DFT results

Formula, Space group, Functional, Result
InBN2, Amm2, rev-vdW-DF2, conventional cell volume 93.70 Å³; number of formula units Z 2
MgHfRuAu, F-43m, PBEsol, unit-cell volume 268.0 Å³; number of formula units Z 4; volume per atom 16.75 Å³
KN3, C2/m, r²SCAN, unit cell volume 133.8 Å³; number of formula units Z 2; volume per atom 16.72 Å³
HfGaZn, Imma, SG4, cell volume V (12 atoms) 192.5 Å³; volume per atom 16.04 Å³
GeSb2Te4, I-4m2, PBEsol, unit-cell volume 430.4 Å³; number of formula units Z 2; volume per atom 30.75 Å³
KAg3Mn(CN)6, P312, r²SCAN, unit cell volume (17 atoms) 324.7 Å³
hexagonal RhB, -, PBEsol, cell volume V 39.87 Å³; number of atoms in the cell 4
HgZn2O3, Pmn21, r2SCAN+rVV10, unit-cell volume 151.9 Å³; number of formula units Z 2
Mg2GeO4, Imma, GAM, unit-cell volume (Z = 8) 595.4 Å³; volume per atom 10.63 Å³
Sn3Si8Ge, P31m, PET-OMat-S (machine-learned potential), unit-cell volume (Z = 1) 291.0 Å³; volume per atom 24.25 Å³
SrYAg2, P4/mmm, r²SCAN, conventional cell volume 106.4 Å³; number of atoms in the cell 4
KNaCdSn, F-43m, r²SCAN, cell volume V 432.2 Å³; number of atoms in the cell 16
In3AsSb2, P-3m1, MACE-MPA-0 (machine-learned potential), cell volume V (Z = 1) 161.4 Å³; volume per atom 26.89 Å³
ScW2C3, P-6m2, PBEsol, cell volume V 63.84 Å³; number of formula units Z 1
orthorhombic MgGeN2, Pna21, r2SCAN+rVV10, unit-cell volume (16 atoms) 187.0 Å³
CsRbNa2Ti2O6, Amm2, r²SCAN, cell volume 368.0 Å³; number of formula units Z 2
Ta4RuC2, Cmcm, r²SCAN, conventional cell volume (28 atoms) 385.8 Å³
ScMnRuSi2, I-4m2, PBEsol, volume of the conventional unit cell 149.4 Å³; number of formula units Z 2; volume per atom 14.94 Å³
Cu2ScAlO4, P3, r²SCAN, unit cell volume 631.1 Å³; number of formula units Z 7; volume per atom 11.27 Å³
CsLaSeTe, R3m, LC-ωPBE, "volume of the unit cell (hexagonal axes, 12 atoms) 466.5 Å³"
K4ZnO3, Cc, r²SCAN, volume of the unit cell (32 atoms) 622.4 Å³; volume per atom 19.45 Å³
Ni2Co3RuSi4, P2/m, r²SCAN, volume of the conventional unit cell (Z = 1) 119.1 Å³
Ba24Zr5WO36, P-3, HSEsol, unit cell volume 1164 Å³; number of formula units Z 1; volume per atom 17.63 Å³
SnTeSe, Pmn21, r2SCAN+SOC, unit cell volume 191.5 Å³; number of formula units Z 2